First-principles data

crystal, system, method, remark, result
orthorhombic Sc2Mo3O12, "C(O) defect, 8d site (0.17, 0.36, 0.2)", r2SCAN with HSE06 band edges, further charges may be stable, (+2/+1) level relative to the valence band maximum 3.34 eV; (+2/+1) level's depth below the conduction band minimum 1.80 eV; (+1/0) level relative to the valence band maximum 3.39 eV; (+1/0) level's depth below the conduction band minimum 1.76 eV; (0/-1) level relative to the valence band maximum 3.66 eV; (0/-1) level's depth below the conduction band minimum 1.48 eV
amorphous AlN, "interstitial Cl, mean over sites", DFT-HSE06, this method failed its lab check in oxides; a learned potential made the glass, (+1/0) level relative to the valence band maximum 1.13 eV; (+1/0) level's depth below the conduction band minimum 2.39 eV; (0/-1) level relative to the valence band maximum 1.17 eV; (0/-1) level's depth below the conduction band minimum 2.34 eV; (+1/-1) level relative to the valence band maximum 1.15 eV; (+1/-1) level's depth below the conduction band minimum 2.37 eV